Task: estimate the r²SCAN result for cubic Fe2IrGa (F-43m).
Answer: unit-cell volume 207.4 Å³, number of atoms in the cell 16 and volume per atom 12.96 Å³

Q: What does r2SCAN+D3(BJ)-ATM give for orthorhombic Li3Sc3Ag3Al2Ga (Imm2)?
A: The unit-cell volume is 395.3 Å³ and the number of atoms in the cell is 24.

Q: What does rVV10 give for rhombohedral As2SSe2 (R-3m)?
A: The unit-cell volume (hexagonal axes) is 347.2 Å³ and the number of formula units Z is 3.

Task: estimate the rev-vdW-DF2 result for orthorhombic WAs (Pnma).
Answer: unit-cell volume (8 atoms) 131.7 Å³ and volume per atom 16.46 Å³

Task: estimate the r²SCAN result for trigonal Pb2CdTe3 (P-3m1).
Answer: unit-cell volume 195.2 Å³, number of atoms in the cell 6 and volume per atom 32.53 Å³

Task: estimate the r²SCAN result for Gd3BiSn4O14 (R-3m).
Answer: unit-cell volume (hexagonal axes, 66 atoms) 871.9 Å³

Task: estimate the r²SCAN result for Mg6AgGa (I4/mmm).
Answer: unit-cell volume 328.3 Å³, number of formula units Z 2 and volume per atom 20.52 Å³

Q: What does SevenNet-l3i5 (machine-learned potential) give for monoclinic InGa2AlO6 (Cm)?
A: The unit-cell volume is 232.1 Å³ and the number of formula units Z is 2.